TaFeGe (tantalum iron germanide) (space group P4/nmm) by r²SCAN -> energy above hull 0.0 meV/atom, cohesive energy 5.77 eV/atom, states at Fermi level 0.40 per eV per atom, unenhanced Sommerfeld coefficient 2.82 mJ/(mol K²), density 11.65 g/cm³, formation energy with spin-orbit coupling -0.274 eV/atom